DFT results

We ran r2SCAN on Sc₃RuZn₂ (Cmmm) and found that its density of states at the Fermi level is 0.43 per eV per atom.
When SrLa2Si2 (P4/mbm) is calculated with r2SCAN, the density of states at the Fermi level is 0.38 per eV per atom.
When LaPdAl₂Ge (I4mm) is calculated with r2SCAN, the density of states at the Fermi level is 0.26 per eV per atom.
When LaCuAu (P6̄m2) is calculated with r2SCAN, the density of states at the Fermi level is 0.60 per eV per atom.
When Ba2ZnGa3 (Fmmm) is calculated with r2SCAN, the density of states at the Fermi level is 0.63 per eV per atom.
We ran r2SCAN on CrCo₄Al₅ (P4/mmm) and found that its density of states at the Fermi level is 0.25 per eV per atom.
When Mg4Pt5Ga (P4/mmm) is calculated with r2SCAN, the density of states at the Fermi level is 0.27 per eV per atom.
We ran r2SCAN on YSc2Ru (P4/mmm) and found that its density of states at the Fermi level is 0.97 per eV per atom.
We ran r2SCAN on Y6InSe3S2 (C2/m) and found that its density of states at the Fermi level is 0.44 per eV per atom.
When RhPt₃Sn₄ (P2/m) is calculated with r2SCAN, the density of states at the Fermi level is 0.39 per eV per atom.
We ran r2SCAN on Li₂MgPt₂Si₂ (R3̄m) and found that its density of states at the Fermi level is 0.26 per eV per atom.
When YMg₄Ru (Cmmm) is calculated with r2SCAN, the density of states at the Fermi level is 0.45 per eV per atom.